Simulation summary

Compound; Space group; Method; Absorption cross section per unit volume of a small sphere in water from 400 to 700 nm [μm²/μm³]; Absorption cross section per unit volume of a small sphere in water from 700 to 1350 nm [μm²/μm³]
ZnAgLa; Imm2; r²SCAN; 27; 4.6
Sn6Ag6Y; Immm; r²SCAN; 13; 3.3